Computed values

LaPd$_2$In$_2$ (space group No. 11), (111) surface; r²SCAN; surface energy 0.98 J/m2
Ni$_2$TiSi (space group No. 225), (331) surface, no spin; r²SCAN; surface energy 2.01 J/m2
LiGe$_3$SbTe$_5$ (space group No. 160), (0001) surface; r²SCAN+rVV10; surface energy 0.40 J/m2
Ca$_4$Pt$_3$Ag (space group No. 166), (10$\bar{1}$0) surface, 4.3 Å film; HSE (remark: doubtful: it includes the strain energy of another functional's geometry); surface energy 0.82 J/m2
KMgAsO$_4$ (space group No. 148), (0001) surface; r²SCAN; surface energy 0.20 J/m2
Tl2WO4 (space group P-3m1), (01-12) surface; r²SCAN+rVV10; surface energy 0.31 J/m2
Zr$_2$Ag (space group No. 139), (105) surface; r²SCAN+rVV10; surface energy 1.88 J/m2
SnS (space group No. 63), (021) surface, outermost layer S, subsurface Sn; r²SCAN+rVV10; surface energy 0.23 J/m2